DFT results

cubic Fr$_2$RbTlBr$_6$ (space group Fm$\bar{3}$m, cubic) | r²SCAN+rVV10 | highest NQR transition frequency for Br: 96.6 MHz